DFT results

r2SCAN meta-GGA run on Hf₃Co₆Si₂ (hafnium cobalt silicide) (Im3̄m) finished: Hf 5d electron count per atom (filled states) = 3.2, DOS-weighted average of E − EF over occupied Hf 5d states = -2.60 eV, Co 3d electron count per atom (filled states) = 7.9, DOS-weighted average of E − EF over occupied Co 3d states = -2.35 eV, Si 3p electron count per atom (filled states) = 3.1, DOS-weighted average of E − EF over occupied Si 3p states = -4.29 eV
r2SCAN meta-GGA run on LaIr2Al2 (P4/nmm) finished: La 5d electron count per atom (filled states) = 2.0, DOS-weighted average of E − EF over occupied La 5d states = -3.00 eV, La 4f electron count per atom (filled states) = 0.2, DOS-weighted average of E − EF over occupied La 4f states = -2.18 eV, Ir 5d electron count per atom (filled states) = 8.2, DOS-weighted average of E − EF over occupied Ir 5d states = -2.80 eV
r2SCAN+rVV10 run on K₃ScCl₆ (potassium scandium chloride) (P2₁/c) finished: K 3p electron count per atom (filled states) = 6.0, occupied K 3p band center relative to the valence band maximum = -11.25 eV, Sc 3d electron count per atom (filled states) = 1.5, Cl 3p electron count per atom (filled states) = 5.6, occupied Cl 3p band center relative to the valence band maximum = -1.20 eV
r2SCAN meta-GGA run on intermetallic CaYMgAg (P4mm) finished: Y 4d electron count per atom (filled states) = 2.4, DOS-weighted average of E − EF over occupied Y 4d states = -1.40 eV, Ag 4d electron count per atom (filled states) = 9.8, DOS-weighted average of E − EF over occupied Ag 4d states = -5.11 eV